Q: What does PET-OMat-S (machine-learned potential) give for CsRb3Sr2Ca2As4 in Fmm2?
A: The volume of the unit cell is 1857 Å³ and the number of atoms in the cell is 48.

Task: estimate the LDA result for GaAlN2 in P3m1.
Answer: unit cell volume 42.83 Å³ and number of formula units Z 1

Task: estimate the PET-OMat-S (machine-learned potential) result for MnP-type palladium monosilicide in Pnma.
Answer: unit cell volume 120.4 Å³ and number of atoms in the cell 8

Task: estimate the BLYP result for BaHgSe2 in Pmc21.
Answer: unit cell volume 558.9 Å³ and number of atoms in the cell 16

Task: estimate the r2SCAN result for Ti5VRh6 in Immm.
Answer: volume of the conventional unit cell 350.2 Å³ and number of formula units Z 2

Q: What does r2SCAN give for SrRhAs in P213?
A: The cell volume is 278.2 Å³ and the number of atoms in the cell is 12.

Q: What does r2SCAN give for Co2MnO5(OH) in Pmn21?
A: The volume of the unit cell is 160.4 Å³ and the number of formula units Z is 2.

Q: What does r2SCAN give for CrGe2 in Pnma?
A: The cell volume V (12 atoms) is 186.1 Å³ and the volume per atom is 15.51 Å³.

Q: What does r2SCAN give for Sr3InO in Pm-3m?
A: The conventional cell volume is 140.7 Å³ and the number of formula units Z is 1.

Q: What does PET-OMAD-S (machine-learned potential) give for MgZrH6 in R-3m?
A: The volume of the conventional unit cell (hexagonal axes) is 162.1 Å³ and the number of formula units Z is 3.

Q: What does r2SCAN give for Ca2SbI in Pnma?
A: The conventional cell volume (Z = 4) is 547.5 Å³ and the volume per atom is 34.22 Å³.

Task: estimate the r2SCAN result for CaHg2O2 in C2/m.
Answer: unit-cell volume (Z = 2) 183.8 Å³

Task: estimate the mBEEF result for IrPTe in P21/c.
Answer: cell volume (Z = 4) 223.8 Å³

Q: What does PET-MAD-S 1.6 (machine-learned potential) give for K2TaBiO6 in P4/mmm?
A: The cell volume is 136.5 Å³, the number of atoms in the cell is 10 and the volume per atom is 13.65 Å³.

Task: estimate the r2SCAN+rVV10 result for Ba8Sb2Te2S3 in C2/m.
Answer: unit cell volume 1220 Å³ and number of formula units Z 2

Task: estimate the PBEsol result for In4GaP2As3 in Imm2.
Answer: volume of the conventional unit cell 517.3 Å³ and number of formula units Z 2